DFT results

Q: What does PET-OMat-S (machine-learned potential) give for tetragonal Cu1 Ni2 Sn1 [#123]?
A: The unit-cell volume is 53.34 Å³, the number of formula units Z is 1 and the volume per atom is 13.33 Å³.

Task: estimate the DFT (r2SCAN) result for tetragonal Eu5 H1 Sn3 [#140].
Answer: unit cell volume (36 atoms) 1075 Å³ and volume per atom 29.85 Å³